DFT results

## FeMn$_{3}$B$_{2}$ [Fmm2]
HSE12s results
unit cell volume: 200.3 Å³
number of atoms in the cell: 24

## L12 TiRh$_{3}$
PET-OMAD-S (machine-learned potential) results
unit cell volume (Z = 1): 54.74 Å³

## CaRuCoAs$_{2}$ [I$\bar{4}$m2]
HSE12+SOC results
remark: doubtful: it relaxed to a cell whose proportions differ from the given one's by over 8%
unit cell volume (10 atoms): 166.3 Å³

## Zr$_{2}$PtS$_{6}$ [P$\bar{3}$1m]
vdW-DF3-opt1 results
unit cell volume (Z = 1): 192.2 Å³

## SrLa$_{2}$Fe$_{3}$O$_{9}$ [P2$_{1}$/c]
r²SCAN+U results
unit cell volume: 715.8 Å³
number of formula units Z: 4

## Rb2MgSe2 [Ibam]
r²SCAN+rVV10 results
unit cell volume: 663.6 Å³
number of formula units Z: 4
volume per atom: 33.18 Å³

## BaYMnTe$_{4}$ [P2$_{1}$/m]
r²SCAN+rVV10 results
unit cell volume: 454.4 Å³
number of formula units Z: 2

## TaNb$_{2}$C [P6$_{3}$/mmc]
r2SCAN results
unit cell volume (Z = 2): 122.3 Å³

## Ga2AlPTe3 [Cm]
vdW-DF3-opt1 results
unit cell volume: 382.6 Å³
number of formula units Z: 2

## La$_{4}$CoZn$_{2}$ [P2$_{1}$/m]
r2SCAN results
unit cell volume: 383.6 Å³
number of atoms in the cell: 14

## Sc$_{2}$Al$_{4}$WO$_{12}$ [R$\bar{3}$]
r2SCAN results
unit cell volume (hexagonal axes): 558.0 Å³
number of atoms in the cell: 57

## CdSn$_{8}$ [I4/mmm]
PBEsol results
unit cell volume: 464.7 Å³
number of formula units Z: 2

## NiAsS$_{4}$ [C2/m]
LDA results
unit cell volume: 202.8 Å³
number of formula units Z: 2

## Cu$_{2}$P [P4/nmm]
r2SCAN results
unit cell volume (6 atoms): 76.75 Å³

## PdAlO$_{2}$ [R$\bar{3}$m]
HSE06 results
unit cell volume (hexagonal axes): 123.7 Å³
number of formula units Z: 3
volume per atom: 10.31 Å³

## TiPH [F$\bar{4}$3m]
HSE12 results
unit cell volume: 169.3 Å³
number of formula units Z: 4

## Li$_{4}$HfS$_{4}$ [I$\bar{4}$2m]
PBEsol+SOC results
unit cell volume (Z = 2): 382.5 Å³

## Rb [Im-3m]
PET-OMat-S (machine-learned potential) results
unit cell volume (2 atoms): 180.5 Å³

## BaFeSeO6 [P312]
PBEsol+U results
unit cell volume: 120.4 Å³
number of atoms in the cell: 9
volume per atom: 13.38 Å³

## AgInCuSn [Pm]
PET-MAD-S 1.6 (machine-learned potential) results
remark: doubtful: it relaxed to a cell whose proportions differ from the given one's by over 8%
unit cell volume (8 atoms): 159.7 Å³

## Al$_{8}$C$_{3}$N$_{4}$ [Cm]
r2SCAN results
unit cell volume: 981.0 Å³
number of atoms in the cell: 90

## Mg$_{2}$Sc$_{2}$Pt$_{3}$ [R$\bar{3}$m]
PET-OMat-S (machine-learned potential) results
unit cell volume (hexagonal axes): 397.9 Å³
number of atoms in the cell: 21

## Zr3Hf [Pm-3m]
PBEsol results
unit cell volume: 88.27 Å³
number of atoms in the cell: 4
volume per atom: 22.07 Å³

## Li$_{4}$PCl [R$\bar{3}$m]
PBEsol results
unit cell volume (hexagonal axes, 18 atoms): 324.2 Å³

## Mg$_{2}$STe [R3m]
MACE-MPA-0 (machine-learned potential) results
unit cell volume (hexagonal axes, 12 atoms): 344.5 Å³

## K$_{3}$La$_{2}$AsS$_{2}$ [R$\bar{3}$m]
r2SCAN results
unit cell volume (hexagonal axes): 942.0 Å³
number of atoms in the cell: 24

## Pt$_{5}$PdS$_{12}$ [C2/m]
rev-vdW-DF2 results
unit cell volume: 687.5 Å³
number of formula units Z: 2

## K$_{2}$HgTe [Fm$\bar{3}$m]
PBEsol results
unit cell volume (16 atoms): 542.9 Å³

## Ta$_{3}$Ir [Pm$\bar{3}$n]
HSE06 results
unit cell volume (Z = 2): 135.3 Å³

## GeC (germanium carbide) [P6$_{3}$/mmc]
GFN1-xTB (tight binding) results
remark: doubtful: it relaxed to a cell whose proportions differ from the given one's by over 8%
unit cell volume: 82.61 Å³
number of atoms in the cell: 4

## CuPS [Pnma]
r2SCAN results
unit cell volume: 207.6 Å³
number of formula units Z: 4
volume per atom: 17.30 Å³

## CaGe$_{2}$O$_{5}$ [P$\bar{1}$]
r2SCAN results
unit cell volume: 181.8 Å³
number of atoms in the cell: 16